First-principles data

According to HISS, a Bi substitutional on Ti (Bi<sub>Ti</sub>) in OTi<sub>6</sub> (space group C2/m, monoclinic) (1/24 substitution) has a density of states within about 0.4 eV of the Fermi energy of 0.582 states/eV per atom.
At the SCAN+rVV10 level, Hf<sub>2</sub>In<sub>3</sub>Mg<sub>6</sub>Zr (space group C2/m, monoclinic) (under 6 GPa) shows a density of states within about 0.4 eV of the Fermi energy of 0.407 states/eV per atom.
At the PBEsol level, Hf4TiCN4 (space group I4/m) shows a density of states within about 0.4 eV of the Fermi energy of 0.322 states/eV per atom.
At the vdW-DF3-opt1 level, Ta2Sn3Se10 (space group P-3m1) shows a density of states within about 0.4 eV of the Fermi energy of 0.297 states/eV per atom.
According to optB88-vdW, an Al substitutional on Sn (Al<sub>Sn</sub>) (site 4 of 4) in S<sub>6</sub>SeSn<sub>4</sub>Te (space group P3m1, trigonal) (1/16 substitution) has a density of states within about 0.4 eV of the Fermi energy of 0.217 states/eV per atom.
According to r2SCAN+rVV10, a Co substitutional on Pt (Co<sub>Pt</sub>) (site 5 of 5) in Cu<sub>5</sub>Pt<sub>7</sub> (space group Pmm2, orthorhombic) (14.3% Co doping) has a density of states within about 0.4 eV of the Fermi energy of 0.622 states/eV per atom, a spin polarization around the Fermi energy of -18.59 %, a total magnetization of the cell of 2.629 μB and a maximum site-projected spin moment of 2.194 μB.
At the r2SCAN+SOC level, a neutral Y vacancy (V<sub>Y</sub>) (next to 2 Al and 4 S) in AlS<sub>3</sub>Y<sub>4</sub> (space group Cmmm, orthorhombic) (calculated in a cell of 32 atoms) shows a density of states within about 0.4 eV of the Fermi energy of 0.343 states/eV per atom.
At the PBEsol level, HfNiRuSc (space group F-43m, cubic) shows a density of states within about 0.4 eV of the Fermi energy of 0.646 states/eV per atom.
At the AM05 level, Ag<sub>3</sub>BaGa (space group I4mm, tetragonal) shows a density of states within about 0.4 eV of the Fermi energy of 0.481 states/eV per atom.
At the HSEsol level, a neutral Te vacancy (V<sub>Te</sub>) (site 5 of 6) in BiGaGe<sub>3</sub>Te<sub>6</sub> (space group Cm, monoclinic) (calculated in a cell of 33 atoms) shows a density of states within about 0.4 eV of the Fermi energy of 0.279 states/eV per atom.
According to r2SCAN, Nb<sub>2</sub>S<sub>8</sub>SnTi (space group Cm, monoclinic) has a density of states within about 0.4 eV of the Fermi energy of 0.349 states/eV per atom.
At the SOGGA level, a neutral interstitial N atom (N<sub>i</sub>) in AsNiSb (space group Pmn2<sub>1</sub>, orthorhombic) (calculated in a cell of 24 atoms) shows a density of states within about 0.4 eV of the Fermi energy of 0.424 states/eV per atom.
According to r2SCAN, a Si substitutional on Al (Si<sub>Al</sub>) (6-fold site) in Al<sub>3</sub>Cu<sub>2</sub> (space group P-3m1, trigonal) (1/18 substitution) has a density of states within about 0.4 eV of the Fermi energy of 0.242 states/eV per atom.
At the AM05 level, Mo<sub>6</sub>V (space group C2/m, monoclinic) shows a density of states within about 0.4 eV of the Fermi energy of 0.584 states/eV per atom.
According to PBEsol, delta-Pd2Al3 (space group P-3m1) has a density of states within about 0.4 eV of the Fermi energy of 0.236 states/eV per atom.
According to LDA, WC-type TeZr has a density of states within about 0.4 eV of the Fermi energy of 0.306 states/eV per atom.